r2SCAN with spin–orbit coupling predicts that Sr2AgCuSe2F2 (P-4m2, no. 115) has a thermoelectric power of the undoped crystal parallel to the a axis at 900 K of -444 μV/K and a thermopower S (undoped, c direction, 900 K) of -888 μV/K.

r2SCAN with spin–orbit coupling gives Sr2SnBiP (P21/m, no. 11) (remark: The undoped crystal's own electrons and holes change the coefficient by 10 μV/K or more up to 10¹⁹ per cm³ at 600 K and up to 10²⁰ at 900 K, and the second set's often at heavier doping and lower temperature too. Those values, of which some even have their sign reversed, hang on the gap, and on giving electrons and holes the same relaxation time. r2SCAN usually makes a gap too narrow. HSE06 gives these bands a gap of 0.40 eV) a Seebeck coefficient along the most conductive principal axis at 300 K without doping of -344 μV/K, a Seebeck coefficient along the most conductive principal axis at 600 K without doping of -247 μV/K, a Seebeck coefficient along the most conductive principal axis at 900 K without doping of -202 μV/K, an intrinsic thermopower along the second most conductive direction at 300 K of -434 μV/K, an intrinsic thermopower along the second most conductive direction at 600 K of -254 μV/K and an intrinsic thermopower along the second most conductive direction at 900 K of -195 μV/K.

r2SCAN with spin–orbit coupling gives ordered HgSn0.5Si0.5As2 (I-4, no. 82) (remark: The undoped crystal's own electrons and holes change the coefficient by 10 μV/K or more up to 10¹⁹ per cm³ at 300 K, up to 10²⁰ at 600 K and up to 10²⁰ at 900 K, and the second set's often at heavier doping and lower temperature too. Those values, of which some even have their sign reversed, hang on the gap, and on giving electrons and holes the same relaxation time. r2SCAN usually makes a gap too narrow) a thermoelectric power of the undoped crystal at 300 K of -57 μV/K, a thermoelectric power of the undoped crystal at 600 K of -43 μV/K and a thermoelectric power of the undoped crystal at 900 K of -38 μV/K.

r2SCAN with spin–orbit coupling gives ErWC2 (Pnma, no. 62) (remark: The undoped crystal's own electrons and holes change the coefficient by 10 μV/K or more up to 10²¹ per cm³ at 300 K, up to 10²¹ at 600 K and up to 10²¹ at 900 K, and the second set's often at heavier doping and lower temperature too. Those values, of which some even have their sign reversed, hang on the overlap, and on giving electrons and holes the same relaxation time. r2SCAN can close a real gap) a thermoelectric power of the undoped crystal at 300 K of -2 μV/K, a thermoelectric power of the undoped crystal at 600 K of -3 μV/K and a thermoelectric power of the undoped crystal at 900 K of -5 μV/K.